DFT results

Hf2PbSiO8 in Cmm2 | PET-OMat-S (machine-learned potential) | cell volume (24 atoms) 284.9 Å³
Cu5Au4Zn2 in P2/m | r²SCAN | unit cell volume 158.1 Å³ | number of atoms in the cell 11
HgCdBeSe$_{3}$ in Cm | r²SCAN | unit cell volume (12 atoms) 294.4 Å³
Hg$_{2}$Cd$_{3}$S$_{5}$ in Imm2 | GGA-PBEsol | unit cell volume 501.8 Å³ | number of formula units Z 2 | volume per atom 25.09 Å³
AsGa$_{3}$N$_{4}$ in R3m | GFN1-xTB (tight binding) | cell volume V (hexagonal axes, Z = 3) 319.4 Å³
Ti$_{3}$HfN$_{4}$ in Pm-3m | r²SCAN | volume of the unit cell 80.96 Å³ | number of formula units Z 1
ordered EuS$_{0.5}$Te$_{0.5}$ in P4/mmm | MACE-MPA-0 (machine-learned potential) | cell volume (4 atoms) 122.0 Å³ | volume per atom 30.50 Å³
spinel Al$_{2}$CdO$_{4}$ | PW91 | conventional cell volume (56 atoms) 606.0 Å³
Sn$_{2}$HfSc$_{3}$N$_{2}$ in P3m1 | MACE-MPA-0 (machine-learned potential) | conventional cell volume 136.7 Å³ | number of formula units Z 1 | volume per atom 17.08 Å³
CsInUBr6 in P-31c | r2SCAN+U | unit cell volume 824.6 Å³ | number of formula units Z 2 | volume per atom 45.81 Å³
cubic SrTiO3 in Pm-3m | rSCAN | volume of the conventional unit cell (5 atoms) 59.66 Å³ | volume per atom 11.93 Å³
CoFeAs$_{2}$ in Cm | r²SCAN | conventional cell volume 136.9 Å³ | number of atoms in the cell 8 | volume per atom 17.11 Å³
Co$_{17}$Y$_{2}$ in R-3m | r²SCAN | volume of the unit cell (hexagonal axes) 715.9 Å³ | number of formula units Z 3
GaInCu$_{2}$Te$_{4}$ in I-4 | HSE06+D3 | unit cell volume 441.4 Å³ | number of formula units Z 2
Mo$_{3}$Ta$_{5}$ in P4/mmm | r²SCAN | conventional cell volume (Z = 1) 135.8 Å³
Ga2SiS5 in Pc | r2SCAN+rVV10 | cell volume (Z = 8) 1379 Å³